DFT results

crystal & space group & case & theory & remark & result & experimental value \\
\hline
GeSi & P-6m2 & - & r2SCAN & - & field gradient Vzz (Ge) 3.32 ×10²¹ V/m²; field gradient's asymmetry (Ge) 0.00; quadrupole coupling size (Ge) 15.8 MHz; highest NQR line (Ge) 2.63 MHz; field gradient Vzz (Si) -0.47 ×10²¹ V/m²; field gradient's asymmetry (Si) 0.00 & - \\
CaNi2Sn & Pmma & - & r2SCAN & - & density 6.30 g/cm³; energy above competing phases 44 meV/atom; cohesive energy 3.98 eV/atom; states at Fermi level 0.77 per eV per atom & - \\
Ti4CrCo10Ge5 & R-3m & - & r2SCAN & - & field gradient Vzz (Cr) 0.16 ×10²¹ V/m²; field gradient's asymmetry (Cr) 0.00; quadrupole coupling size (Cr) 0.573 MHz; highest NQR line (Cr) 0.287 MHz & - \\
Fm-3m Al(111) on P-3m1 SnS2(0001), fit 2 & - & - & r²SCAN+rVV10 & - & shortest distance across 2.19 Å; interface dipole -1.99 eV & - \\
zinc-blende ZnSe & - & - & r²SCAN+rVV10 & - & calculated least direct gap 1.88 eV & band gap = 2.7 eV (p-type) \\
orthorhombic Co$_2$Si (001) on top of orthorhombic LaYO$_3$ (001) & - & - & r²SCAN+rVV10 & - & shortest distance across 1.74 Å & - \\
CaSi on ZnSe(110) & - & - & r²SCAN with HSE06 band edges & this method failed a lab check: a barrier's change between two contacts on one III–V crystal; this method failed a lab check: a barrier's change between two nitrides or other such compounds on Si or Ge & electron barrier 0.12 eV; hole barrier 2.17 eV & - \\
Fe5Co3 & P2/m & - & r2SCAN & - & states at the Fermi level 0.37 per eV per atom & - \\
BaMnSi2S6 & C2/c & - & r2SCAN & - & mean Bader basin volume (Ba) 25.8 Å³; mean Bader basin volume (Mn) 12.3 Å³; mean Bader basin volume (Si) 6.0 Å³; mean Bader basin volume (S) 29.5 Å³ & - \\
Ba$_4$Bi$_2$S & C2/m & - & r²SCAN+rVV10 & - & hole mass (at 15° from the normal to the bc plane) 0.18 m_e; hole mass (along b) 0.85 m_e; hole mass (at 15° from c) 5.0 m_e & - \\
BaSr$_2$F$_7$ & C2/m & - & HSE06 & - & calculated least direct gap 2.82 eV & - \\
ZnPO$_3$F & P-1 & - & r2SCAN & - & elastic constant (C24) -6.1 GPa; elastic constant (C25) 6.0 GPa; elastic constant (C26) -7.0 GPa; elastic constant (C34) -7.0 GPa; elastic constant (C35) 7.2 GPa; elastic constant (C36) -2.4 GPa & - \\
MgSi$_{0.625}$Ge$_{0.375}$As$_2$ & I-42d & random mixed crystal & HSE06 & - & calculated band gap with spin-orbit coupling 1.80 eV & - \\
Sr$_2$OPo & P4/nmm & - & r²SCAN+D4 & - & static dielectric constant 12.8 & - \\
rock-salt gadolinium nitride & - & - & r2SCAN & - & nearest neighbours (Gd–N) 2.49 Å & - \\
FeCoPd$_2$ & Cm & - & r2SCAN & - & states at the Fermi level 0.50 per eV per atom & - \\
RbHg(HF$_2$)F$_4$ & P-1 & - & r2SCAN & - & field gradient Vzz (Rb) -4.07 ×10²¹ V/m²; field gradient's asymmetry (Rb) 0.38; quadrupole coupling size (Rb) 13.1 MHz; highest NQR line (Rb) 6.72 MHz; field gradient's asymmetry (H) 0.03 & - \\
Tm$_2$OS$_2$ & P2$_1$/c & at 600 K & r2SCAN & - & lattice thermal conductivity (a) 1.8 W/(m K); lattice thermal conductivity (b) 2.2 W/(m K); lattice thermal conductivity (c) 2.0 W/(m K) & - \\
Ca$_3$RhO$_6$ & R-3 & at 600 K & r2SCAN & - & lattice thermal conductivity 3.6 W/(m K); isotopically pure lattice thermal conductivity 3.6 W/(m K); lattice thermal conductivity in 100 nm grains 2.8 W/(m K); lattice thermal diffusivity 1.3 mm²/s; isochoric heat capacity 2.84 MJ/(m³ K); heat capacity weighted anharmonic linewidth percent of frequency 4.0 & - \\
BaSnF6 & R-3, #148 & substitutional potassium impurity at the barium site & r²SCAN with HSE06 band edges & further charges may be stable & zero phonon line (electron capture at charge 0) 5.59 eV; relaxation energy (electron capture at charge 0) 2.77 eV; mean phonon energy (electron capture at charge 0) 48 meV; lower bound on the Huang Rhys factor (electron capture at charge 0) 58.1; classical barrier to nonradiative capture (electron capture at charge 0) 0.72 eV; emission peak if radiative (electron capture at charge 0) 2.82 eV & - \\
Tl$_2$HgSnS$_4$ & I-42m & - & HSE06 & - & calculated band gap 1.50 eV & - \\
LaIrZn & P-6m2 & - & rev-vdW-DF2 & - & calculated band gap 0.00 eV & - \\
Mg$_4$Sn$_2$S$_3$Se$_3$ & Cm & - & HSE06 & - & calculated band gap 1.27 eV & - \\
Sr2Ca2Au3 & R-3m & - & r2SCAN & - & states at Fermi level with spin-orbit coupling 0.79 per eV per atom & - \\